Crystal & Space group & Case & Method & Atomic volume [Å^3/atom] \\
\hline
PbAg$_{2}$GeO$_{4}$ & I222, #23 & under 4 GPa & HSE06 hybrid DFT & 14 \\